At the AMSET without the carriers' screening of phonons (r2SCAN's bands fitted to HSE06's, with spin-orbit coupling) level, In2GaAlSiTe4 [P1, no. 1] shows a S (AMSET, ne = 10¹⁹ cm⁻³, T = 600 K) of -443 μV K⁻¹, a Fröhlich scattering rate for electrons in the pristine material at 600 K of 67.7 per ps, a relative contribution of polar optical phonons to electron scattering in the pure crystal at 600 K of 81 % and an n-type electrical conductivity from AMSET at a carrier density of 10¹⁹ cm⁻³ and T = 600 K of 69 S/cm.